Computed values

- CsRbPb2Br6 (Pmn21): PET-OMat-S+D3(BJ) (machine-learned potential) unit cell volume 729.0 Å³, number of formula units Z 2, volume per atom 36.45 Å³
- indium antimonide-I: HSE06 volume of the unit cell 280.6 Å³, number of atoms in the cell 8, volume per atom 35.08 Å³
- WCu3Se4 (P-43m): r²SCAN unit cell volume 178.5 Å³, number of atoms in the cell 8, volume per atom 22.31 Å³
- Y3O (P6322): SevenNet-0 (machine-learned potential) cell volume V 184.0 Å³, number of formula units Z 2, volume per atom 23.00 Å³
- PuSe (Pm-3m): GGA-PBEsol volume of the unit cell 43.46 Å³, number of atoms in the cell 2
- TiKS2 (R-3m): GGA-PBE volume of the unit cell (hexagonal axes) 253.9 Å³, number of formula units Z 3, volume per atom 21.16 Å³
- UTcC2 (Pnma): r²SCAN conventional cell volume 197.1 Å³, number of formula units Z 4, volume per atom 12.32 Å³
- RhSi (Pnma): r2SCAN+rVV10 cell volume V (Z = 4) 108.4 Å³